Computed values

Calculations on Ba2PdH4 in I4/mmm with PET-MAD-S 1.6 (machine-learned potential) yield a softest optical mode frequency at q = 0 (negative if unstable) of 67.94 1/cm.

With DFT-HSE06, we obtain for the Ta–Y complex (Ta_Hf–Y_Hf) in ferroelectric orthorhombic HfO2 (remark: some electrons of Ta_Hf–Y_Hf(-5) may be the host's own; Ta_Hf–Y_Hf(-5) may not be converged) a net magnetic moment of the defect with charge -5 of 1 μB.

Calculations on Hf2NbSb in P4/mmm with PET-OMat-S (machine-learned potential) yield a Hill-averaged shear modulus GH of 60.55 GPa, a Young's modulus E in the Hill approximation of 156.3 GPa, a stiffness matrix element C11 of 194.3 GPa, a stiffness matrix element C12 of 118.5 GPa, a stiffness matrix element C13 of 63.63 GPa and a stiffness matrix element C33 of 241.6 GPa.

Calculations on H2Na2S in C2/c with r2SCAN+D3(BJ) yield a mean electronic dielectric constant ε∞ of 3.343 and a mean long-wavelength refractive index of 1.828.

Calculations on RbSSeU in R3m with r2SCAN+rVV10 yield a U spin moment magnitude (with SOC) of 2.43 μB and a total spin magnetic moment with spin-orbit coupling of 2.89 μB per formula unit.

With r2SCAN+rVV10, we obtain for F8H2PbRh in C2/m an E_above_hull of 67 meV atom⁻¹, a cohesive energy per atom of 3.62 eV/atom, a ρ of 5.09 g cm⁻³ and a formation energy per atom including spin-orbit coupling of -1.864 eV/atom.

Calculations on the FeO6Sr2Ta (010) surface in P2_1/c (terminated by 2 O, with Sr2FeTaO2 beneath) with r2SCAN+U yield a μ_loc (topmost Fe atoms) of 3.66 μB.

With r2SCAN+rVV10 shifted to the HSE06 gap, we obtain for C14H15BrO in P2_1 an index of refraction for b-polarized light (589 nm) of 1.63, an index of refraction at 18° to the a-axis for a wavelength of 589 nm of 1.73 and a RI at 589 nm (10° from the c axis) of 1.97.

With DFT-PBEsol, we obtain for O2Si in I-4 a mean electronic dielectric constant ε∞ of 2.148, a mean long-wavelength refractive index of 1.466 and a birefringence (ne − no) of 0.002. As measured, O2Si (amorphous) has an electronic permittivity of 2.098 (extrapolated from visible refractive index, refractive index dispersion). As measured, O2Si (quartz, P3121) has a refractive index of 1.55 (rounded) and a size of the birefringence of 0.009 (amethyst quartz).

With r2SCAN+rVV10, we obtain for C5H3N2S2 in P21 an elastic stiffness C44 of 15.3 GPa, an elastic stiffness C55 of 1.7 GPa, an elastic stiffness C66 of 2.8 GPa, an elastic stiffness C15 of -1.5 GPa, an elastic stiffness C25 of -0.1 GPa and an elastic stiffness C35 of 3.0 GPa.

With DFT (LDA), we obtain for Ba2Pd2TeSeO12 in C2 a direction-averaged hole mass mh (harmonic mean) of 3.186 mₑ.

With MACE-MPA-0+D3(BJ) (machine-learned potential), we obtain for a 2D slab of CoC4N2H8O4 in C2/m (2 layers) a cleavage energy of 0.5 J/m2.

With HSE06 + spin-orbit coupling, we obtain for electron transport in Mg4SSe3 in Pmn2_1 a maximum power factor divided by relaxation time at 600 K of 5.3 ×10¹⁰ W/(m K² s) and a maximum power factor divided by relaxation time at 900 K of 9.6 ×10¹⁰ W/(m K² s).

With DFT-r2SCAN, we obtain for AgC4F2N4P in Pbcm an average Ag Bader charge of 0.79 e, an average C Bader charge of 0.59 e, an average P Bader charge of 3.59 e, an average N Bader charge of -1.28 e and an average F Bader charge of -0.80 e.

With DFT-r2SCAN, we obtain for Heusler Co2MnTi a volume of 12 Å³ per atom.

Calculations on La-site Au in A-La2O3 (in the growth that favours it most) with r2SCAN with HSE06 band edges (remark: further charges may be stable) yield an E_f(q = -4, EF = E_VBM) of 14.70 eV.

With r2SCAN+U, we obtain for Mn16Si15O45(CO3) in P1 a maximum local magnetic moment of 4.23 μB, a magnetization of 0.00 T and an energy gain of the FM state over the most stable alternative spin configuration of -13 meV per magnetic atom.

With r2SCAN+DMFT at 600 K with J = 1 eV, we obtain for orthorhombic CaFeO3 (j: 1.0, double counting: following, bands: r2scan, kelvin: 600) a smaller of the magnetic-ion shares of the valence and conduction band edge states in DMFT, taken as 0 when no gap exists or a wide band sets it of 0.00 %.

Calculations on Eu2(CO3)3 in C2 with DFT-r2SCAN yield a K/G of 2.09, a longitudinal sound velocity vL of 4.69 km s⁻¹, a S-wave velocity VS of 2.53 km s⁻¹, a vm of 2.83 km s⁻¹, a Debye temperature (ΘD) of 347 K and a κL,min of 0.92 W/m·K.

With DFT-PBEsol, we obtain for Zn4Cu in I4/mmm (on the lattice of Pt4Cu) a N(E) within ~0.2 eV of EF of 0.290 states/eV per atom.

Calculations on Co3InS2Sn in R-3m with r2SCAN + spin-orbit coupling yield a valence-band spin splitting Δv of 0.00 meV, a valence-band spin-splitting strength αv of 0.00 eV Å, a spin-splitting energy ΔE (CB) of 0.00 meV and a linear spin-splitting coefficient of the conduction band of 0.00 eV Å.

With r2SCAN+U, we obtain for BF3Fe3O3 in P6_3/m (at 600 K) a Λ_median of heat-carrying phonons of 13 nm, a median group velocity of heat-carrying phonons of 2.8 km s⁻¹ and a median relaxation time τ of the heat carriers of 4.0 ps.

Calculations on the Ti self-interstitial in O2Ti(B) with DFT-HSE06 yield an ε(4+/3+) − Ev of 2.70 eV, an Ec − ε(4+/3+) of 1.68 eV, an ε(3+/2+) − Ev of 3.60 eV and an Ec − ε(3+/2+) of 0.77 eV.

Calculations on monolayer HfS2 stacked on monolayer Mo0.75W0.25Se2 with r2SCAN+rVV10 yield a binding energy Eb of 15.6 meV/Å^2, a separation between the two sheets of 3.44 Å and an interfacial dipole of 0.0597 eV.

With DFT-r2SCAN, we obtain for Ru3Ta in Pnma an electron occupation of the 5d subshell per tantalum atom of 3.8, a band center ε_5d − EF of occupied Ta states of -3.04 eV, an electron occupation of the 4d subshell per ruthenium atom of 7.2 and a band center ε_4d − EF of occupied Ru states of -2.96 eV.

Calculations on GeMnZn in I4/mmm with DFT-PBEsol yield a volume of 14 Å³ per atom.

With r2SCAN+rVV10 with HSE06 band edges, we obtain for rhombohedral InGaZnO4 (11-20) deposited on trigonal CaMg2As2 (0001) a valence band offset (InGaZnO4 relative to CaMg2As2) of -2.35 eV and a conduction band offset (InGaZnO4 relative to CaMg2As2) of -1.20 eV.

Calculations on holes in PtS in P42/mmc with PBEsol on HSE06 bands + spin-orbit coupling (remark: Along at least one direction, the mobility isn't converged) yield an effective density of states (300 K) of 1.6 ×10¹⁹ per cm³, a modeled Seebeck coefficient at a carrier concentration of 1 × 10¹⁸ cm⁻³ and 300 K of 440 μV/K, a calculated maximum power factor S²σ at T = 300 K of 44 μW/(cm K²), an optical dielectric constant of 11.2, a static relative permittivity of 12.2 and a maximum phonon energy of 57 meV.

With r2SCAN+rVV10, we obtain for Sb3Sc2Si5 in Cmcm a magnetization M of 0.0 μB/atom.

Calculations on Pd3SSeTl2 in R3m with DFT-r2SCAN yield a magnetization M of 0.0 μB/atom.

Calculations on PdYZn in Cmcm with DFT-r2SCAN yield an Y-4d N(EF) per eV per Y atom of 0.81, a Pd-4d N(EF) per eV per Pd atom of 0.12 and a Zn-3d N(EF) per eV per Zn atom of 0.008.

Calculations on the β-SiZr (100) surface (9.3 Å film) with TM yield a vacuum work function of 4.0 eV.